Computed values

| Compound | Functional | Minimum interfacial distance [angstrom] | Interface dipole [eV] |
|---|---|---|---|
| SrPo(100) with a Cu(100) overlayer | r²SCAN+rVV10 | 3.06 | 1.70 |